DFT results

Yb-211 (BaYb2CuO5); PBEsol; magnetic moment per atom: 0.12 Bohr magnetons per atom
amorphous In81Hf19 oxide; r2SCAN with HSE06's shift (remark: a learned potential made the glass); refractive index at 633 nm: 2.094
Rb2TiCl4 (rubidium titanium chloride) (space group C2/c); r2SCAN+U (remark: the magnetic order is undecided); largest atomic magnetic moment: 1.60 Bohr magnetons; μ_0M: 0.00 T; magnetic energy difference ΔE = E_other − E_FM (lowest-energy other order): 0.0 meV per magnetic atom
α-PbO (space group P4/nmm), Cl on O's site; r2SCAN+rVV10 with HSE06 band edges (remark: further charges may be stable); N_unpaired (q = +1): 0.00; N_unpaired (q = 0): 1
CdMnPuO6 (cadmium manganese plutonium oxide) (space group P-31c); r2SCAN+U; E_VBM − E_VBM(opposite spin): 0.62 eV; conduction band edge splitting ΔE_c between spin channels: 0.85 eV
CaAl2Te4 (space group P4/nbm), Al vacancy, site 2d at 0.75 0.25 0.5, in the growth that favours it most; r2SCAN+rVV10 with HSE06 band edges (remark: further charges may be stable); defect formation energy at the valence band maximum (q = +1): 1.17 eV; defect formation energy at the valence band maximum (q = -1): 2.62 eV; defect formation energy at the valence band maximum (q = -2): 3.74 eV; defect formation energy at the valence band maximum (q = -3): 5.07 eV
calcite-type gallium orthoborate; revTPSS; calculated band gap E_g: 4.19 eV
(010)-oriented Sr2Co(PO4)2 surface (space group P21/c), terminated by Sr over O, from the bulk band edges; r2SCAN+U; surface ionization potential (IP): 5.38 eV